According to r2SCAN, ScPdSn (P-62c, hexagonal) has a shortest Pd–Sn distance of 2.73 angstrom and a shortest Sc–Pd distance of 2.86 angstrom. According to r2SCAN, Sc3NiSn2 (Pnma, orthorhombic) has a cell volume per atom of 21.2 Å^3/atom. According to PBEsol+D3, Be2Zn2STe3 (P-4m2) has a hole effective mass (harmonic mean over directions) of 0.272 m0. According to r2SCAN+rVV10, YbCrSb (P4/nmm, tetragonal) has a modulus of rigidity of 36 GPa and a modulus of elasticity of 90 GPa. At the r2SCAN shifted to the HSE06 gap level, NaLiSe (Pnma) shows a direct absorption onset at α = 1 μm⁻¹ of 3.56 eV, a calculated absorption onset relative to the band gap of 0.07 eV, a direct absorption onset at α = 10 μm⁻¹ of 4.49 eV, a direct optical absorption coefficient α at λ = 589 nm of 0.00 per μm and a theoretical maximum power conversion efficiency of a 0.5 μm thick solar cell from direct absorption of 1.1 %. At the r2SCAN level, Bi3TiNbO9 (P21, monoclinic) shows an RMS atomic displacement (Nb, a axis, 298 K) of 0.070 angstrom, an RMS atomic displacement (Nb, b axis, 298 K) of 0.067 angstrom, a r.m.s. amplitude of thermal vibration of Nb along the c-axis at T = 298 K of 0.073 angstrom, an RMS atomic displacement (O, a axis, 298 K) of 0.092 angstrom, an RMS atomic displacement (O, b axis, 298 K) of 0.097 angstrom and a r.m.s. amplitude of thermal vibration of O along the c-axis at T = 298 K of 0.100 angstrom. At the r2SCAN level, La3Rh2Pt7 (R-3m, rhombohedral) shows a N(EF) including spin-orbit coupling of 0.66 per eV per atom and a spin-orbit-corrected cohesive energy E_coh of 5.76 eV atom⁻¹. According to r2SCAN, Ca2Ni4RhAs3 (P-4m2) has a shortest Ni–As distance of 2.32 angstrom, a shortest Ni–Rh distance of 2.41 angstrom and a shortest Ca–Ni distance of 3.08 angstrom. According to r2SCAN, Ce3Al4Si6 (P-3m1) has an E_f of -0.49 eV atom⁻¹. At the MACE-MPA-0 (machine-learned potential) level, InAuI2 (C2/m) shows a cell volume per atom of 42.1 Å^3/atom. According to rigid-ion Morse (force field), rocksalt ZnO (Fm-3m, cubic) (+1.5% uniaxial strain along [001], other dimensions held) has an E(ε) − E(0) of 1.906 meV/atom and a uniaxial stress (tension positive) of 4.315 GPa. According to r2SCAN, LiMnSb (P4/nmm, tetragonal) has a dE_g/dP of -50.0 meV/GPa, a calculated band-gap deformation potential dE_g/d ln V of 1.89 eV, a calculated volume deformation potential of the minimum direct band gap of 1.21 eV, a volume dependence of the magnetic moment, ∂ln m/∂ln V of 0.22 and a modulus of hydrostatic compression of 37.8 GPa. At the r2SCAN+rVV10 level, tetragonal BiOCl (P4/nmm, tetragonal) shows a shortest Bi–O distance of 2.31 angstrom and a shortest Bi–Cl distance of 3.05 angstrom. According to MACE-MPA-0 (machine-learned potential), a neutral vacant Se site (next to 2 Pd and 1 Sn) in Pd2SnTe3Se3 (Cm, monoclinic) (27-atom cell, from the pure elements) has a defect formation enthalpy ΔHf of 0.67 eV. According to r2SCAN, amorphous Fe68P16W11Ta5 (remark: a learned potential made the glass) has a mass density ρm of 9.567 g/cc, a CN_avg of 12.4, a mean bond length ⟨d⟩ of 2.615 angstrom and an E_form of -0.00878 eV atom⁻¹. At the PBEsol level, TlCuSnTe3 (P21/m, monoclinic) shows an average of the 6 shortest interatomic distances from the Tl site of 3.284 angstrom.